Computed values

r2SCAN predicts that sodium iron oxide (Na<sub>6</sub>Fe<sub>4</sub>O<sub>9</sub>) (C2) has a density of 3.41 g/cm³, an energy above competing phases of 13 meV/atom and a cohesive energy of 4.40 eV/atom.

r2SCAN predicts that TiMoC (P3m1) has a lowest optical phonon at the zone centre (negative if imaginary) of 175.0 cm⁻¹.